[r2SCAN meta-GGA] La2Y2N3F3 in Pm: unit cell volume (Z = 1) = 161.7 Å³, volume per atom = 16.17 Å³
[SevenNet-l3i5+D3(BJ) (machine-learned potential)] ordered Rb0.6Na0.4I in Immm: unit cell volume (20 atoms) = 804.7 Å³
[DFT (PBE)] YSnGe in Cmcm: unit cell volume (12 atoms) = 286.8 Å³
[r2SCAN meta-GGA] CsNpNbO6 in Imma: unit cell volume (36 atoms) = 619.9 Å³
[PBE+D3(BJ)] CrVS4 in P-6m2: unit cell volume (6 atoms) = 95.67 Å³, volume per atom = 15.95 Å³
[r2SCAN meta-GGA] Y4As3S in I4/mmm: unit cell volume (Z = 2) = 381.0 Å³
[DFT (PBEsol)] manganese aluminate spinel in Fd-3m (remark: not the ground state): unit cell volume = 556.5 Å³, number of atoms in the cell = 56
[DFT (PBEsol)] Zn4As2IBr in I-4: unit cell volume (16 atoms) = 408.0 Å³
[DFT (PBEsol)] ordered Sc0.75Ga0.25N in Pmmm: unit cell volume = 86.11 Å³, number of atoms in the cell = 8, volume per atom = 10.76 Å³
[DFT (PBE)] TiMo7 in Im-3m: unit cell volume (16 atoms) = 251.6 Å³
[r²SCAN+D3(BJ)] silver thiophosphate in Pmn2_1: unit cell volume = 333.0 Å³, number of formula units Z = 2, volume per atom = 20.81 Å³
[r²SCAN+D4] rubidium tetrachloroaurate in C2/c: unit cell volume = 702.5 Å³, number of atoms in the cell = 24